crystal & symmetry & theory & V/N [A^3/atom] \\
\hline
CaMgS2 & Cmcm & DFT-HSE06 & 22 \\